Co8Au (I4/mmm) was studied in r²SCAN, where its unit cell volume (Z = 2) equals 208.4 Å³.
Within r²SCAN+D4, CuGa(CN)4 (P-43m) is found to have a unit cell volume of 183.6 Å³ and a number of formula units Z of 1.